Computed values

* PtHfS2Se2 [#12]: rVV10 unit cell volume (Z = 2) 271.4 Å³, volume per atom 22.62 Å³
* PtSi2O6 [#2]: r2SCAN meta-GGA unit-cell volume (54 atoms) 738.7 Å³, volume per atom 13.68 Å³
* SrBa2As2 [#164]: HSE06 hybrid DFT volume of the conventional unit cell 182.6 Å³, number of atoms in the cell 5
* Sn2ZnO3 [P21/m]: rev-vdW-DF2 conventional cell volume (Z = 2) 216.1 Å³
* Sc2CS [#166]: r²SCAN-L conventional cell volume (hexagonal axes) 182.0 Å³, number of atoms in the cell 12
* Ga3InAs2Sb2 [#38]: PET-MAD-S 1.6 (machine-learned potential) volume of the conventional unit cell (16 atoms) 436.0 Å³, volume per atom 27.25 Å³
* AgSbS [#12]: HSE06 hybrid DFT volume of the unit cell (12 atoms) 306.7 Å³, volume per atom 25.56 Å³
* HgSe [#160]: Stillinger-Weber (force field) unit-cell volume (hexagonal axes, Z = 18) 1013 Å³, volume per atom 28.15 Å³
* Cd2Mg7Ba [#191]: r2SCAN meta-GGA volume of the unit cell 255.1 Å³, number of formula units Z 1, volume per atom 25.51 Å³
* Sn2Al4PtSc2 [#139]: DFT (PBEsol) volume of the conventional unit cell (18 atoms) 349.9 Å³, volume per atom 19.44 Å³
* In2Pt [#225]: DFT (PBE) unit-cell volume 270.3 Å³, number of atoms in the cell 12
* Ga2In3Sb5 [#123]: r2SCAN meta-GGA unit cell volume 261.5 Å³, number of formula units Z 1, volume per atom 26.15 Å³
* VCrN [P-31m]: SevenNet-l3i5 (machine-learned potential) volume of the unit cell (Z = 6) 182.3 Å³, volume per atom 10.13 Å³
* Pd2CaAs2 [#139]: r2SCAN meta-GGA unit cell volume 189.2 Å³, number of atoms in the cell 10
* BaTa2O6 [P4/mmm]: r2SCAN meta-GGA unit cell volume (9 atoms) 127.2 Å³
* Heusler SnAg2Li: DFT (PBEsol) unit cell volume 280.8 Å³, number of atoms in the cell 16